We ran r²SCAN+U with independent particles and r²SCAN+U's gap on LaMo2O6 in P21 and found that its variation of the optical absorption onset with polarisation is 0.10 eV, its high-frequency dielectric constant ε∞ in the independent-particle approximation is 5.48, its optical absorption coefficient α at 589 nm is 13.64 per μm and its photovoltaic efficiency limit for an absorber thickness of 50 nm is 11.9 %.